{"compound": "murashkoite (iron(III) phosphide)", "system": "(011) face, outermost layer P, subsurface Fe", "method": "r2SCAN", "direction-averaged surface stress (tensile positive) [N/m]": 0.7}
{"compound": "Y5Si4", "space_group": "P2_1/c", "system": "(010) face, outermost layer 3 Y, subsurface Y", "method": "r2SCAN", "direction-averaged surface stress (tensile positive) [N/m]": 0.7}
{"compound": "Ca (calcium metal)", "space_group": "Im-3m", "system": "(100) face, outermost layer Ca, subsurface Ca", "method": "r2SCAN", "direction-averaged surface stress (tensile positive) [N/m]": 0.6}
{"compound": "Dy2Mo3Si4", "space_group": "P2_1/c", "system": "(010) face, outermost layer DyMo, subsurface Si", "method": "r2SCAN", "direction-averaged surface stress (tensile positive) [N/m]": 2.1}
{"compound": "Bi2MoO6", "space_group": "Pca21", "system": "(100) surface, ending in O (out of 3 O) over 2 O (out of 3 O) and O", "method": "r2SCAN", "direction-averaged surface stress (tensile positive) [N/m]": 0.3}
{"compound": "PtPb3Bi", "space_group": "P4_2/mnm", "system": "(100) face, outermost layer Bi, subsurface Pb", "method": "r²SCAN+rVV10", "direction-averaged surface stress (tensile positive) [N/m]": 0.9}
{"compound": "ZrCuSiAs-type LaZnAsO", "space_group": "P4/nmm", "system": "(100) face, outermost layer LaZnAsO, subsurface LaZnAsO", "method": "r2SCAN", "direction-averaged surface stress (tensile positive) [N/m]": 0.3}
{"compound": "Zr3TiO", "space_group": "Pm-3m", "system": "(110) face, outermost layer a half-occupied layer of Zr, subsurface ZrTiO", "method": "r2SCAN", "direction-averaged surface stress (tensile positive) [N/m]": 1.9}
{"compound": "tetragonal Nb5Ge3", "system": "(101) face, outermost layer a half-occupied layer of Nb, subsurface Ge", "method": "r2SCAN", "direction-averaged surface stress (tensile positive) [N/m]": 2.4}
{"compound": "C12H8Br2FeN4", "space_group": "Pnnm", "system": "(010) face, outermost layer N, subsurface H", "method": "r²SCAN+rVV10", "direction-averaged surface stress (tensile positive) [N/m]": 0.1}
{"compound": "CrO2 (chromium(IV) oxide)", "space_group": "Pnma", "system": "(001) face, outermost layer 2 O, subsurface Cr", "method": "r2SCAN", "direction-averaged surface stress (tensile positive) [N/m]": -0.1}
{"compound": "Hf3Cu4Si4", "space_group": "Immm", "system": "(100) face, outermost layer Hf3Cu4Si4, subsurface Hf3Cu4Si4", "method": "r2SCAN", "direction-averaged surface stress (tensile positive) [N/m]": 2.4}
{"compound": "Sr2MgReO6", "space_group": "C2/m", "system": "(31-1) face, outermost layer O, subsurface O", "method": "r2SCAN", "direction-averaged surface stress (tensile positive) [N/m]": 0.1}
{"compound": "Ti2VC2", "space_group": "C2/m", "system": "(101) face, outermost layer Ti2VC2, subsurface Ti2VC2", "method": "r2SCAN", "direction-averaged surface stress (tensile positive) [N/m]": 3.0}
{"compound": "Ca5MgIn6", "space_group": "Immm", "system": "(001) face, outermost layer Ca, subsurface CaIn2", "method": "r2SCAN", "direction-averaged surface stress (tensile positive) [N/m]": 0.7}
{"compound": "Y2Ru2O7", "space_group": "Fd-3m", "system": "(110) surface, ending in half a plane of YRu over 2 O", "method": "r2SCAN", "direction-averaged surface stress (tensile positive) [N/m]": 0.3}